{"compound": "CaCo2Cl6", "space_group": "C2/m", "method": "HSE", "computed energy gap [eV]": 4.49}